Compound  Symmetry  Functional  Remark  Unit cell volume [Å³]  Number of formula units Z  Volume per atom [Å³]
HfPtSi2  Pmc2_1  MACE-MPA-0 (machine-learned potential)  doubtful: it relaxed to a cell whose proportions differ from the given one's by over 8%  132.3  2  16.53